Computed values

According to HSE06 + SOC, Si0.90625Sn0.09375/Si0.5Ge0.5 on Si0.25Ge0.75(001) has a calculated bandgap of the second layer of 0.826 eV.